DFT results

Within r2SCAN, Cu$_{6}$BeSnS$_{8}$ in #216 is found to have a density of states at the Fermi energy including spin-orbit interaction of 0.67 per eV per atom.